Simulation summary

At the DD-r2SCANH with spin-orbit coupling level, Ca3(SeO3)2Cl2 (space group C2/m) shows a theoretical electronic band gap of 7.37 eV. At the G0W0 with spin-orbit coupling level, gold(I) sulfide (space group Pn-3m) shows a theoretical electronic band gap of 2.78 eV.